Computed values

crystal, symmetry, system, method, remark, result
La3Ir4Fe4B6, Fmm2, -, DFT (r2SCAN), -, total magnetic moment per atom 0.18 Bohr magnetons per atom
trigonal tungsten hafnium sulfide WHfS4, P-3m1, cell parameters taken from WMoS4, SCAN, -, average DOS within approximately ±0.4 eV of the Fermi level 0.135 states/eV per atom
rhombohedral scandium aluminum nitride ScAlN2, R-3m, "-2.4% (0001) biaxial strain, out-of-plane dimension fixed", AM05, -, strain energy per atom 22.86 meV/atom; average in-plane stress (tensile positive) -16.03 GPa
orthorhombic barium strontium platinum hydride BaSrPtH6, Pcca, -, DFT (r2SCAN), -, clamped-ion permittivity ε_∞ computed with the r2SCAN functional 6.77
cubic AlB3N4, P-43m, -, DFT-PBEsol, -, mean atomic volume 7.0 Å³/atom
WSTe, -, "2D sheet, parallel bilayer, S-on-W stacking", hybrid DFT (HSE06), doubtful, ionization energy 3.42 eV
orthorhombic intermetallic Ag3Sn (100), Pmmn, film thickness 4.8 Å, DFT-PBEsol, -, avg. NN distance r_NN 2.915 Å; slab thickness d between the centres of the outermost atoms 2.539 Å; minimum interatomic distance 2.910 Å
tetragonal LiBiOS, P4/nmm, -, r2SCAN+D4, -, total magnetic moment per atom 0.00 Bohr magnetons per atom